Computed values

GGA-PBEsol gives rhombohedral NaBa2CsCl6 in R3 a conventional cell volume (hexagonal axes, 30 atoms) of 1069 Å³.